Computed values

Task: estimate the r2SCAN result for Sr2PtGe2 (strontium platinum germanide) (C2/m).
Answer: ħω_p 2.59 eV, RMS Fermi velocity 4.24 ×10⁵ m/s, ρ_0 × λ 33.4 ×10⁻¹⁶ Ω m², lowest plasma frequency ω_p 1.03 eV, ω_p,max 3.79 eV and ρ_0λ along the best axis 16.7 ×10⁻¹⁶ Ω m²

Task: estimate the r2SCAN+U result for RuNb2O6 (ruthenium niobium oxide) (Pbcn).
Answer: density 6.22 g/cc and E_compound − E_competing phases 27 meV atom⁻¹

Q: What does r2SCAN+rVV10 give for lithium tartrate (P21/c)?
A: The ΔE_f is -1.18 eV/atom.

Task: estimate the r2SCAN result for a (1 1 0) slab of Sc5Ag4Zn intermetallic (P4/mmm) (Sc5Ag4Zn termination above Sc5Ag4Zn).
Answer: shift of the outer Sc atoms toward the vacuum, relative to the slab midplane 0.00 angstrom, shift of the outer Ag atoms toward the vacuum, relative to the slab midplane -0.18 angstrom and shift of the outer Zn atoms toward the vacuum, relative to the slab midplane -0.06 angstrom

Q: What does r2SCAN give for a (1 0 1) slab of CaCu2Ga intermetallic (Pnma)?
A: The specific surface energy is 0.94 J/m^2.

Task: estimate the r2SCAN result for YCoIn4Ga (P4/mmm).
Answer: density of states at the Fermi energy 0.35 per eV per atom

Task: estimate the r2SCAN+rVV10 result for Fe2SeS (P4mm) (T/K = 300).
Answer: median group velocity of heat-carrying phonons along the direction of highest thermal conductivity 1.9 km s⁻¹ and median phonon lifetime (heat-carrying modes, κ_max direction) 15 ps

Task: estimate the PBEsol result for Cd6MgZnS6Se2 (Fmm2) (+2.4% (010) biaxial strain).
Answer: calculated electronic band gap 0.84 eV

Q: What does r2SCAN+rVV10 give for SrCa3Ni2 (C2/m)?
A: The exfoliation energy is 58.8 meV Å⁻², the E_exfoliation is 244 meV atom⁻¹, the density of states D(E_F) of the free-standing layer is 0.56 per eV per atom, the monolayer WF is 2.99 eV and the single-layer total magnetization is 0.24 μB per formula unit.

Q: What does r2SCAN give for YCu5Ga2 intermetallic (Immm)?
A: The 4d-projected electron count per Y site in the occupied bands is 2.1, the mean energy of the filled yttrium 4d states measured from the Fermi level is -2.40 eV, the 3d-projected electron count per Cu site in the occupied bands is 9.7, the mean energy of the filled copper 3d states measured from the Fermi level is -3.21 eV, the 4s-projected electron count per Ga site in the occupied bands is 1.3 and the mean energy of the filled gallium 4s states measured from the Fermi level is -6.84 eV.

Q: What does r2SCAN give for Nb4Mo3Ru intermetallic (Pmmm)?
A: The electrical resistivity along the a axis at 300 K is 8.0 μΩ·cm, the b-axis resistivity at 300 K is 7.9 μΩ·cm and the resistivity parallel to c at 300 K is 11 μΩ·cm.

Q: What does r2SCAN give for MnNiSi (manganese nickel silicide) (P-62m)?
A: The principal EFG component V_zz at the Mn site is -0.73 ×10²¹ V/m², the quadrupole asymmetry parameter for manganese is 0.64, the magnitude of C_Q(Mn) is 5.82 MHz, the highest nuclear quadrupole resonance frequency of manganese is 1.63 MHz, the principal EFG component V_zz at the Ni site is 0.21 ×10²¹ V/m² and the quadrupole asymmetry parameter for nickel is 0.89.

Q: What does HSE06 give for MoIr5Si4 (molybdenum iridium silicide) (P4/mmm)?
A: The calculated electronic band gap is 0.00 eV.

Q: What does r2SCAN give for LaAlSn2 (P4/mmm)?
A: The density of states at the Fermi energy is 0.43 per eV per atom.

Task: estimate the LAK result for Ba3OS2 (P-3m1) (under uniaxial strain of +2.4% in the [1-100] direction, other dimensions fixed).
Answer: calculated electronic band gap 2.62 eV

Q: What does r2SCAN shifted to the HSE06 gap give for La3YN4 (lanthanum yttrium nitride) (P2/c)?
A: The calculated absorption onset relative to the band gap is 0.02 eV, the direct absorption onset at α = 10 μm⁻¹ is 1.16 eV, the 589 nm absorption coefficient due to k-conserving transitions is 18 per μm and the maximum theoretical PV efficiency for a 0.5-micrometer-thick absorber (direct absorption only) is 27.5 %.

Q: What does LDA give for CoNi2Cu2Al5 intermetallic (P4mm)?
A: The net magnetic moment μ is 0.04 μB/atom.

Task: estimate the r2SCAN+rVV10 result for SrCaAgBi intermetallic (F-43m) (T/K = 300).
Answer: lattice thermal conductivity 1.0 W/(m K), isotopically pure lattice thermal conductivity 1.0 W/(m K), κ_ph with boundary scattering for 100 nm grains 0.78 W/(m K), phononic thermal diffusivity 0.74 mm²/s, C_V 1.38 MJ/(m³ K) and specific-heat-weighted anharmonic phonon linewidth in percent of frequency 5.3

Q: What does r2SCAN give for Na3Sc(PO4)2 (C2/m)?
A: The ΔE_f is -2.75 eV/atom.

Q: What does HSE06 give for a substitutional Cl impurity at the S site (Cl_S) in SrCa5S6 (strontium calcium sulfide) (C2/m) (8j, frac. coords. 0.24 0.33 0.75) (remark: further charges may be stable)?
A: The (0/+1) defect level above the top of the valence band is 3.38 eV and the (0/+1) defect level below the bottom of the conduction band is 0.05 eV.

Q: What does r2SCAN give for Ti3VCr2N2 (titanium vanadium chromium nitride) (P-3m1) (remark: doubtful)?
A: The volume is 12.6 Å3/atom.

Q: What does HSE06 give for Ca4In2Ga2P3N (I4mm) (remark: doubtful)?
A: The near-Fermi-level density of states (DOS, window half-width ≈ 0.4 eV) is 0.177 states/eV per atom.

Q: What does r2SCAN give for Sc2Ag2Cu2InSn (P-4m2)?
A: The density is 7.795 g/cc, the average nearest-neighbor distance ⟨d_NN⟩ is 2.840 angstrom and the ⟨d_NN⟩ (Sn site, 8-fold coordination) is 2.855 angstrom.

Task: estimate the r2SCAN+rVV10 result for a film of ZnO(11-20) on CuGaS2(101).
Answer: work of separation 0.868 J/m^2, smallest cross-interface atomic separation 1.92 angstrom and dipole-induced potential shift at the interface -0.526 eV

Task: estimate the r2SCAN result for Sr2Pt4SnGe3 (strontium platinum tin germanide) (P-4m2).
Answer: real relative permittivity (n² − k²) at 633 nm -9.4 and imaginary relative permittivity (2nk) at 633 nm 14

Task: estimate the r2SCAN+U+rVV10 result for V2OF7 (Cm).
Answer: calculated minimum direct energy gap 1.74 eV

Q: What does r2SCAN give for Cs2LiCo(CN)6 (Fm-3m)?
A: The conduction-band density-of-states effective mass is 23 m0, the N_c at 300 K is 2.8e+21 cm⁻³, the gap to the next-higher conduction band is 0.00 eV, the m_h is 5.2 m0, the density of states effective mass of holes is 17 m0 and the effective density of states in the valence band at 300 K is 1.7e+21 cm⁻³.

Q: What does r2SCAN give for LaCoAl intermetallic (Pbcm)?
A: The net magnetic moment μ is 0.00 μB/atom.

Q: What does PET-OMat-S+D3(BJ) (machine-learned potential) give for a two-dimensional structure of WMo2Se3Te3 (Cm) (1L)?
A: The cleaving energy is 0.57 J/m^2.

Task: estimate the r2SCAN result for Y4Si3GeO14 (Pm).
Answer: volume 13.1 Å3/atom

Q: What does r2SCAN give for K6Pb2O5 (potassium lead oxide) (P-1)?
A: The phonon cutoff frequency is 515 1/cm, the highest LO phonon frequency at Γ is 515 1/cm, the average phonon frequency is 193 1/cm, the Debye temperature Θ_D based on the mean phonon frequency ⟨ω⟩ is 371 K, the widest phononic band gap is 15 1/cm and the ZPVE is 36.0 meV atom⁻¹.

Q: What does r2SCAN give for Ca3Si2P4 (P21/c)?
A: The valence-band separation E_v1 − E_v2 is 0.18 eV.